Computed values

We ran r2SCAN+U on BaMnFeF₇ (C2/c) and found that its magnetic ordering (Curie) temperature is 45 K, its magnetic ordering temperature in the mean-field approximation is 146 K, its θ_CW is -166 K and its spin-wave bandwidth is 17 meV.

When IZO glass (In:Zn = 54:46) is calculated with r2SCAN+rVV10 (remark: a learned potential made the glass), the electronic dielectric constant is 4.57 and the static relative permittivity is 14.9.

When Hf₃InN₄ (Pm-3m) is calculated with PET-OMAD-S (machine-learned potential), the polycrystalline transverse sound velocity is 3.220 km s⁻¹ and the Θ_D (elastic) is 468.6 K.

When SrMn₂(P₂O₇)₂ (P-1) is calculated with r2SCAN+U and HSE06, the high-frequency dielectric constant is 2.99, the ionic contribution to the dielectric constant is 5.30, the RI is 1.73, the optical birefringence is 0.112, the reflectance in the transparent region below the gap is 0.071 and the high-frequency polarizability α_∞ is 24.5 Å³ per formula unit.

We ran r2SCAN on NbMo5 (C2/m) and found that its R(450 nm) is 61 %, its R(550 nm) is 59 %, its R(633 nm) is 61 % and its R(650 nm) is 61 %.

We ran r2SCAN+rVV10 on PtIn₂(111) [Fm-3m] on Si(111) [Fd-3m] and found that its minimum distance across the interface d_min is 2.43 Å and its interfacial dipole energy is -0.760 eV.

We ran r2SCAN+rVV10 on TlTbP₂Se₆ (P2₁) and found that its constant-volume specific heat capacity at 298 K is 0.255 J/g·K.

When Hf₂Mo (Cmcm) is calculated with r2SCAN, the ΔE_f is 0.0 eV atom⁻¹.